Simulation summary

- CsC2O2 (#12), ε = +2.4% along [010], all other strain components zero: N12-SX theoretical smallest direct gap 4.369 eV
- Mg2ZrTiO6 (#12): DFT (PBEsol) theoretical smallest direct gap 2.304 eV
- ordered Ga0.5Al0.5Sb (#156), ε = +2% along [0001], all other strain components zero: M08-HX theoretical smallest direct gap 3.191 eV
- Y2CN2O2 (#194), +2.25% strain applied along the [0001] axis: DD-r²SCANH theoretical smallest direct gap 6.274 eV
- Ga2AlN2P (#44): hybrid DFT (HSE06) theoretical smallest direct gap 1.199 eV
- Li2Ba2ZrS5 (#12), -1% (001) biaxial strain: hybrid DFT (HSE06) theoretical smallest direct gap 2.203 eV
- MgAu2GeSe4 (#121): PBEsol0 theoretical smallest direct gap 0.637 eV
- CaInNO (#29): HSE12 theoretical smallest direct gap 2.374 eV